DFT results

[PBEsol+DMFT] Hf3TiCN3 (Immm): electronic specific heat coefficient C_el/T = 6.104 mJ/(mol K²)
[r2SCAN+rVV10] tin bismuth selenide SnBi2Se (No. 11): E above hull = 85 meV/atom, energy of cohesion = 2.97 eV/atom, density of states at the Fermi energy = 0.20 per eV per atom, γ_band = 1.84 mJ/(mol K²), mass density = 8.23 g/cm³, energy of formation including the spin-orbit interaction = -0.142 eV/atom
[DFT-r2SCAN] FeCo4 (R-3m): E above hull = 9 meV/atom, energy of cohesion = 4.79 eV/atom, density of states at the Fermi energy = 0.71 per eV per atom, γ_band = 8.40 mJ/(mol K²), mass density = 8.68 g/cm³
[DFT-r2SCAN] TaNb3Zn8 intermetallic (No. 156): E above hull = 3 meV/atom, energy of cohesion = 3.46 eV/atom, density of states at the Fermi energy = 0.37 per eV per atom, γ_band = 10.3 mJ/(mol K²), mass density = 9.26 g/cm³, energy of formation including the spin-orbit interaction = -0.211 eV/atom